Simulation summary

According to PET-OMat-S (machine-learned potential), L10 NiCu [P4/mmm] has a volume of the unit cell (Z = 1) of 22.37 Å³. At the PET-OMat-S (machine-learned potential) level, Y2Sc5GaN8 [P4/mmm, tetragonal] shows a volume of the unit cell of 195.7 Å³ and a number of formula units Z of 1. At the PET-OMat-S (machine-learned potential) level, ordered In0.6Al0.4As0.2Sb0.8 [R3m, rhombohedral] shows a volume of the unit cell (hexagonal axes, 30 atoms) of 975.4 Å³ and a volume per atom of 32.51 Å³. According to DFT-r2SCAN, LaIrH6 [R-3m, rhombohedral] has a volume of the unit cell (hexagonal axes) of 232.1 Å³ and a number of atoms in the cell of 24. According to DFT-r2SCAN, DyPaO4 [R-3m, rhombohedral] has a volume of the unit cell (hexagonal axes) of 233.5 Å³ and a number of formula units Z of 3. At the PET-OMAD-S (machine-learned potential) level, CuIn6Sb2 [P-6, hexagonal] shows a volume of the unit cell (9 atoms) of 225.6 Å³. According to DFT-HSE06, Ge2N2S [Cmc21, orthorhombic] has a volume of the unit cell of 316.8 Å³ and a number of atoms in the cell of 20. According to DFT-r2SCAN, La12Ni6Zn [Im-3, cubic] has a volume of the unit cell (Z = 2) of 1048 Å³.